Computed values

crystal & theory & remark & result & experimental value \\
\hline
Cu/3C-SiC(110) & r2SCAN with HSE06 band edges & this method failed its lab check & Schottky barrier height for electrons 0.68 eV; Schottky barrier height for holes 1.54 eV & Cu on SiC: Schottky barrier for electrons = 1.3 eV (300 K, n-type; average where reported values spread); Cu on SiC (6H): Schottky barrier for holes = 1.53 eV (single crystal, (0001) face, p-type, interface formed at 400 C, capacitance-voltage) \\
NbS2/ML SnSe2 junction & r2SCAN+rVV10 with HSE06 band edges & this method failed a lab check: a barrier's change between two contacts, against spectra & Schottky barrier height for electrons 0.992 eV; Schottky barrier height for holes 0.443 eV & - \\
GdSi2/Si(110) & r2SCAN with HSE06 band edges & 4f levels left out & Schottky barrier height for electrons 0.764 eV; Schottky barrier height for holes 0.355 eV & GdSi2 on Si: Schottky barrier for electrons = 0.38 eV (n-type), Schottky barrier for holes = 0.67 eV (single crystal, film, (100) face, epitaxial orthorhombic GdSi2) \\
a-Ti0.8Sc0.2O1.9 on top of GaN & r2SCAN with hybrid band edges & a learned potential made the glass; this method failed a lab check: barrier for electrons & ΔE_c (Ti0.8Sc0.2O1.9 minus GaN) 0.678 eV & - \\